Simulation summary

Crystal & Space group & Case & Functional & Remark & Result \\
\hline
Ca$_5$Zn$_4$Al & P4/mmm & - & r2SCAN & - & Ca 3d PDOS at E$_F$ (states/eV/Ca atom) 0.55; Zn 3d PDOS at E$_F$ (states/eV/Zn atom) 0.005; Al 3p PDOS at E$_F$ (states/eV/Al atom) 0.56 \\
Ca$_3$La$_2$Pd$_4$ & P2$_1$/c & - & r2SCAN & - & lanthanum electric field gradient (V$_{zz}$) 1.70 ×10²¹ V/m²; quadrupole asymmetry parameter for lanthanum 0.62; La quadrupolar coupling constant C$_Q$ (absolute value) 8.46 MHz; highest nuclear quadrupole resonance frequency of lanthanum 1.74 MHz \\
CaYNi & Cmcm & - & r2SCAN & - & ratio of absorption cross-section to particle volume for a small sphere suspended in water at wavelengths of 400 to 700 nm 29 μm²/μm³; ratio of absorption cross-section to particle volume for a small sphere suspended in water at wavelengths of 700 to 1350 nm 7.2 μm²/μm³ \\
CoGeF$_6$ & R-3 & - & r2SCAN+U & - & Néel temperature T$_N$ 1.8 K; T$_{ord}$ (mean field) 3.0 K; Weiss temperature -4.6 K; magnon bandwidth 0.65 meV; maximum magnon propagation speed 0.44 km/s; smallest spin wave velocity 0.11 km/s \\
Ba7PSe5 & Cmcm & - & HSE06 & - & computed bandgap energy 0.00 eV \\
Pnma SrSnO3(001) on Cmc21 BaZnF4(010) & - & - & r2SCAN+rVV10 with HSE06 band edges & - & valence band offset (film relative to the substrate) 1.72 eV; conduction band offset (film relative to the substrate) -1.87 eV \\
Y$_2$Cu$_2$In & P4/mbm & - & r2SCAN & - & mean Bader effective charge Q$_B$ of Y 1.60 e; mean Bader effective charge Q$_B$ of Cu -1.17 e; mean Bader effective charge Q$_B$ of In -0.84 e \\
LaAlO$_3$(110) (Pm-3m) covered by Sb(0001) (R-3m) & - & - & r2SCAN+rVV10 & - & closest atomic contact across the interface 3.12 Å; interface dipole 0.04 eV \\
CaLa$_3$N$_4$ & Pm-3m & - & r2SCAN & - & T$_{ord}$ (mean field) 218 K; Weiss temperature 218 K \\
Hg$_3$SSe$_2$ & Cc & - & PBEsol & - & atomic volume 27.6 Å³ per atom \\
In$_8$Al$_2$P$_8$BiSb & Pm & - & r2SCAN & doubtful: the gap is so narrow that the bands may be inverted & m$_h$* (harmonic average over directions) 0.162 mₑ \\
tetragonal LaVO4 & I41/amd & - & r2SCAN & - & La phonon band center 137 cm^-1; V phonon band center 425 cm^-1; O phonon band center 411 cm^-1 \\
NbMo3 & Fm-3m & - & PBEsol & - & density of electronic states g(E) within roughly 0.4 eV on either side of the Fermi level 0.525 states/eV per atom \\
amorphous Zr73Hf19Si8 oxide & - & - & r2SCAN+rVV10 & a learned potential made the glass & average Born dynamical charge of hafnium 5.00 e; average Born dynamical charge of oxygen -2.51 e; average Born dynamical charge of silicon 3.68 e; average Born dynamical charge of zirconium 5.16 e \\
HfV2CN2 & I4mm & - & PBEsol & - & formation enthalpy -1.13 eV atom⁻¹ \\
K$_2$Co$_3$(SO$_4$)$_3$(OH)$_2$·2H$_2$O & Cmc2$_1$ & - & r2SCAN+U & - & T$_C$ 11 K; T$_{ord}$ (mean field) 41 K; Weiss temperature -35 K; magnon bandwidth 8.8 meV \\
Ta$_2$SiH & I4/mcm & - & r2SCAN & - & tantalum 5d occupation number per atom 4.2; occupied Ta 5d band centre relative to E$_F$ -3.08 eV; silicon 3p occupation number per atom 2.8; occupied Si 3p band centre relative to E$_F$ -4.67 eV; hydrogen 1s occupation number per atom 1.1; occupied H 1s band centre relative to E$_F$ -7.71 eV \\
Ca$_4$Sb$_2$S(101) surface & I-42d & a half-occupied layer of Sb termination above Ca, from the bulk band edges & HSE06 & - & surface ionisation energy 3.99 eV \\
ordered MgSiAs$_{1.5}$P$_{0.5}$ & C2 & - & r2SCANh & - & formation enthalpy -0.46 eV atom⁻¹ \\
ScZrCoIr & F-43m & - & r2SCAN & - & saturation magnetization 0.18 T; P(E$_F$) 73 % \\
Sn$_3$Ge$_4$Si$_5$ & Pm & phosphorus atom occupying a germanium lattice site (next to 2 Ge and 2 Si), 1 in 8 & LDA & doubtful: it includes the strain energy of another functional's geometry & substitution energy E$_{sub}$ 0.41 eV \\
ZrPd$_6$Bi & P4/mmm & antimony atom occupying a bismuth lattice site, 1 in 4 & vdW-DF2 & - & density of electronic states g(E) within roughly 0.4 eV on either side of the Fermi level 0.441 states/eV per atom \\
Cu2MnSbO4 & P-3m1 & - & r2SCAN+U & - & Mn spin moment magnitude (with SOC) 3.89 Bohr magnetons; net spin magnetisation including spin-orbit coupling 4.00 μB per formula unit \\
Rb$_2$PtS$_2$ & Immm & - & PBEsol & - & ε(0) 9.2 \\
BiCu$_3$S$_3$(010) surface & P2$_1$2$_1$2$_1$ & CuS termination above Cu & r2SCAN & - & height of occupied surface states above the valence-band maximum (VBM) 0.10 eV; isotropic part of the surface stress tensor (positive for tension) -0.1 N/m \\
Mg4VO5 & I4/m & - & Boltzmann equation in r2SCAN+U & without scattering by spins & lattice thermal conductivity anisotropy κ$_{max}$/κ$_{min}$ at room temperature (r2SCAN+U) 1.04; r2SCAN+U phonon thermal conductivity at room temperature in the direction of poorest heat conduction 33.13 W/m-K; κ$_l$,avg (300 K, phonon BTE, r2SCAN+U) 33.58 W/m-K \\
Sr$_3$SnTe$_4$ & Pmm2 & -1% uniaxial strain along [001] & HLE17 & - & computed bandgap energy 1.36 eV \\
C$_{15}$H$_{18}$BrNO$_4$S & P2$_1$ & - & r2SCAN+rVV10 & - & hole effective mass along [010] 2.0 mₑ \\
LaIr$_2$Si & Cmcm & - & r2SCAN & - & modulus of elasticity in shear 68.5 GPa; Young's modulus 181 GPa; Poisson's ratio ν 0.32; density 12.1 g cm⁻³; bulk modulus 169 GPa; universal elastic anisotropy index 0.18 \\
Rb$_3$K$_2$AgI$_6$ & C2/m & - & r2SCAN+rVV10 & - & rubidium 4p occupation number per atom 6.0; band center ε_4p − E$_{VBM}$ of occupied Rb states -9.99 eV; potassium 3p occupation number per atom 6.0; band center ε_3p − E$_{VBM}$ of occupied K states -12.69 eV; silver 4d occupation number per atom 10; band center ε_4d − E$_{VBM}$ of occupied Ag states -2.00 eV \\
Ru2Rh3 & C2/m & - & r2SCAN & - & stiffness matrix element C$_{46}$ 1.0 GPa \\
FeMo$_2$Mn & F-43m & - & HSE06 & - & magnetic moment 1.76 μB/atom \\